Calculated properties

Task: estimate the r2SCAN+rVV10 result for CuNiMnTe3 [#11].
Answer: on-site magnetic moment m_Cu -0.04 μ_B, on-site magnetic moment m_Ni -0.48 μ_B and on-site magnetic moment m_Mn 3.85 μ_B

Task: estimate the r2SCAN+U result for Na2GaMoF8 [#65].
Answer: on-site magnetic moment m_Mo 1.69 μ_B

Q: What does r2SCAN+rVV10 give for Rb2La2PaS6 [C2/m]?
A: The on-site magnetic moment m_Pa is 0.90 μ_B.

Task: estimate the DFT (r2SCAN) result for Hf3WFe8 [R3m].
Answer: on-site magnetic moment m_W 0.04 μ_B

Task: estimate the DFT (r2SCAN) result for KGd(CO3)F2 [#70].
Answer: on-site magnetic moment m_Gd 6.86 μ_B

Task: estimate the DFT (r2SCAN) result for Co2Ni5Pt [#71].
Answer: on-site magnetic moment m_Co 2.04 μ_B and on-site magnetic moment m_Pt 0.27 μ_B

Task: estimate the DFT (r2SCAN) result for VCo2Ni8 [#12].
Answer: on-site magnetic moment m_V -0.50 μ_B and on-site magnetic moment m_Co 2.01 μ_B

Task: estimate the DFT (r2SCAN) result for Cu2RhF6 [#58].
Answer: on-site magnetic moment m_Cu 0.45 μ_B and on-site magnetic moment m_Rh -0.05 μ_B

Q: What does r2SCAN+U give for KAgNpBr6 [#163]?
A: The on-site magnetic moment m_Np is 3.00 μ_B.

Task: estimate the DFT (r2SCAN) result for Eu2P3N7 [#113].
Answer: on-site magnetic moment m_Eu 6.08 μ_B

Task: estimate the DFT (r2SCAN) result for NbCo4B2 [#65].
Answer: on-site magnetic moment m_Nb 0.06 μ_B and on-site magnetic moment m_B -0.05 μ_B

Task: estimate the DFT (r2SCAN) result for Cr4SnSe8 [F-43m].
Answer: on-site magnetic moment m_Cr 2.92 μ_B and on-site magnetic moment m_Sn 0.04 μ_B